Crystal; Space group; System; Theory; Remark; Result
La2PdSi3; Pmm2; +2% (001) biaxial strain; PET-MAD-S 1.6 (machine-learned potential); -; "E_strain 6.179 meV atom⁻¹; ⟨σ_∥⟩ (tension positive) 2.195 GPa"
tetragonal manganese mononitride; -; +3% [110] uniaxial strain; HSE06 hybrid DFT; doubtful; E_strain 5.528 meV atom⁻¹